First-principles data

Task: estimate the r2SCAN result for hexagonal Li3Ni9BC2 [P-62m].
Answer: unit cell volume (Z = 1) 149.2 Å³

Q: What does revPBE give for CoNiPBr [P3m1]?
A: The conventional cell volume is 74.81 Å³ and the number of formula units Z is 1.

Task: estimate the r2SCAN result for monoclinic La6CoRh2 [P2_1/c].
Answer: unit-cell volume (18 atoms) 535.7 Å³

Q: What does PBE give for hexagonal Hf4AlC3 [P6_3/mmc]?
A: The unit cell volume is 235.6 Å³ and the number of atoms in the cell is 16.

Task: estimate the PET-MAD-S 1.6 (machine-learned potential) result for trigonal Ga3AlP2Sb2 [P3m1].
Answer: cell volume V 195.6 Å³ and number of formula units Z 1

Task: estimate the PET-OMat-S (machine-learned potential) result for tetragonal PdCdIn4 [P4/mmm].
Answer: cell volume 154.8 Å³ and number of atoms in the cell 6

Task: estimate the r2SCANh result for rock salt calcium monoselenide [Fm-3m].
Answer: unit cell volume 209.0 Å³ and number of formula units Z 4

Task: estimate the r2SCAN+rVV10 result for Ag2Pd3Se4 [P21/c].
Answer: volume of the conventional unit cell (Z = 2) 343.6 Å³ and volume per atom 19.09 Å³

Task: estimate the PBEsol result for monoclinic MgZn3Se3Te [Cm].
Answer: unit cell volume (16 atoms) 394.9 Å³ and volume per atom 24.68 Å³

Q: What does PBE give for trigonal HfZr2CN2 [P3m1]?
A: The unit cell volume is 73.80 Å³ and the number of formula units Z is 1.

Q: What does PBE give for SrPbSn2O6 [Amm2]?
A: The cell volume V is 280.3 Å³, the number of atoms in the cell is 20 and the volume per atom is 14.01 Å³.

Task: estimate the AM05 result for orthorhombic Rb2CuAuC4 [Pmmm].
Answer: conventional cell volume (Z = 1) 213.7 Å³

Q: What does PBE give for B2 NbRu [Pm-3m]?
A: The cell volume is 32.12 Å³ and the number of atoms in the cell is 2.

Q: What does rVV10 give for monoclinic YLu2F3Br6 [C2/m]?
A: The unit cell volume (Z = 2) is 664.5 Å³.

Q: What does r2SCAN give for Ta2NbIr3In3 [Amm2]?
A: The unit cell volume (Z = 2) is 310.0 Å³.

Task: estimate the PET-OMAD-S+D3(BJ) (machine-learned potential) result for orthorhombic carbon dioxide [Pbcn].
Answer: unit-cell volume (12 atoms) 180.2 Å³ and volume per atom 15.02 Å³

Task: estimate the r2SCAN result for orthorhombic Ba3PtAg [Cmmm].
Answer: unit-cell volume (20 atoms) 814.4 Å³ and volume per atom 40.72 Å³

Q: What does PBEsol give for monoclinic Sn4S2SeTe [Cm]?
A: The unit cell volume (16 atoms) is 416.9 Å³ and the volume per atom is 26.06 Å³.

Q: What does SevenNet-l3i5 (machine-learned potential) give for rhombohedral YScAl2O6 [R32]?
A: The cell volume V (hexagonal axes) is 302.0 Å³, the number of atoms in the cell is 30 and the volume per atom is 10.07 Å³.

Q: What does r2SCAN+rVV10 give for cubic rhenium selenide sulfide [F-43m]?
A: The unit cell volume (Z = 16) is 898.6 Å³.

Task: estimate the r2SCAN result for orthorhombic Ba2CuPdGe6 [Amm2].
Answer: unit cell volume 429.9 Å³, number of formula units Z 2 and volume per atom 21.49 Å³

Q: What does r2SCAN give for trigonal Cs3NaW2O8 [P-3m1]?
A: The unit cell volume is 289.2 Å³ and the number of formula units Z is 1.

Q: What does MS-B86bl give for B2 CoZr [Pm-3m] (remark: not the ground state)?
A: The unit-cell volume is 32.87 Å³ and the number of formula units Z is 1.

Q: What does HSE06 give for triclinic Mg4ZrN4 [P-1]?
A: The cell volume (18 atoms) is 229.1 Å³.